First-principles data

Al4Be4P8Y [P-3m1, no. 164] by PBEsol, quasi-harmonic to first order, at constant pressure, with the electrons' part, if any => PBEsol specific heat at constant pressure at 300 K 348 J/(mol K)
rock-salt LaS [Fm-3m] by PBEsol, quasi-harmonic to first order, at constant pressure, with the electrons' part, if any => PBEsol specific heat at constant pressure at 300 K 48.0 J/(mol K) [experiment: heat capacity = 11.498 cal/(mol K) (298 K)]
Ga8Rh3Yb3 [Immm, no. 71] by PBEsol, quasi-harmonic to first order, at constant pressure, with the electrons' part, if any => PBEsol specific heat at constant pressure at 300 K 351 J/(mol K)
NbH2 (niobium dihydride) [P6_3mc, no. 186] by PBEsol, quasi-harmonic to first order, at constant pressure => PBEsol specific heat at constant pressure at 300 K 31.5 J/(mol K)
Cd2Na3Pb2Tb [Fmm2, no. 42] by PBEsol, quasi-harmonic to first order, at constant pressure, with the electrons' part, if any => PBEsol specific heat at constant pressure at 300 K 204.0 J/(mol K)
α-ZrSi [Pnma] by PBEsol, quasi-harmonic to first order, at constant pressure => PBEsol specific heat at constant pressure at 300 K 44.4 J/(mol K)
CoSn2Zr6 [P-62m, no. 189] by PBEsol, quasi-harmonic to first order, at constant pressure => PBEsol specific heat at constant pressure at 300 K 224.1 J/(mol K)
Au3Ge5Sr2 [Ibam, no. 72] by PBEsol, quasi-harmonic to first order, at constant pressure, with the electrons' part, if any => PBEsol specific heat at constant pressure at 300 K 251 J/(mol K)
Cd3CsS5Sc [R3m, no. 160] by PBEsol, quasi-harmonic to first order, at constant pressure => PBEsol specific heat at constant pressure at 300 K 235 J/(mol K)
K2O2 [Cmce] by PBEsol, quasi-harmonic to first order, at constant pressure => PBEsol specific heat at constant pressure at 300 K 92.0 J/(mol K) [experiment: heat capacity = 110 J/(mol K) (298 K)]
Ga3Pd5 [Cmmm, no. 65] by PBEsol, quasi-harmonic to first order, at constant pressure, with the electrons' part, if any => PBEsol specific heat at constant pressure at 300 K 199.2 J/(mol K)
Dy3InN [Pm-3m] by PBEsol, quasi-harmonic to first order, at constant pressure, with the electrons' part, if any => PBEsol specific heat at constant pressure at 300 K 118.0 J/(mol K)
BaZr(BO3)2 (barium zirconium borate) [R-3, no. 148] by PBEsol, quasi-harmonic to first order, at constant pressure => PBEsol specific heat at constant pressure at 300 K 167 J/(mol K)
PrMgAu2 [P63/mmc] by PBEsol, quasi-harmonic to first order, at constant pressure, with the electrons' part, if any => PBEsol specific heat at constant pressure at 300 K 100.8 J/(mol K)
Nb5GaSb2 [I4/mcm] by PBEsol, quasi-harmonic to first order, at constant pressure, with the electrons' part, if any => PBEsol specific heat at constant pressure at 300 K 193.6 J/(mol K)
CdLa3O [Pm-3m, no. 221] by PBEsol, quasi-harmonic to first order, at constant pressure, with the electrons' part, if any => PBEsol specific heat at constant pressure at 300 K 122.5 J/(mol K)
Zr2TaCN2 [P-3m1] by PBEsol, quasi-harmonic to first order, at constant pressure => PBEsol specific heat at constant pressure at 300 K 120.0 J/(mol K)
TbTl [P4/mmm, no. 123] by PBEsol, quasi-harmonic to first order, at constant pressure, with the electrons' part, if any => PBEsol specific heat at constant pressure at 300 K 51.8 J/(mol K)
AcB2C2 [P4/mbm, no. 127] by PBEsol, quasi-harmonic to first order, at constant pressure => PBEsol specific heat at constant pressure at 300 K 74.0 J/(mol K)
C4MoNTi4 [R-3m, no. 166] by PBEsol, quasi-harmonic to first order, at constant pressure, with the electrons' part, if any => PBEsol specific heat at constant pressure at 300 K 181 J/(mol K)
PrOsIrB2 [Fdd2] by PBEsol, quasi-harmonic to first order, at constant pressure => PBEsol specific heat at constant pressure at 300 K 102.5 J/(mol K)
B20 cobalt monosilicide (CoSi) by PBEsol, quasi-harmonic to first order, at constant pressure, with the electrons' part, if any => PBEsol specific heat at constant pressure at 300 K 43.4 J/(mol K) [experiment: heat capacity = 10.6 cal/(mol K) (293 K)]
SrLaNi4P4 [Cmmm] by PBEsol, quasi-harmonic to first order, at constant pressure, with the electrons' part, if any => PBEsol specific heat at constant pressure at 300 K 239 J/(mol K)